According to PET-OMat-S (machine-learned potential), In2PN (#115) has a mixing energy relative to InP and InN in the F-43m structure of 132.3 meV/atom.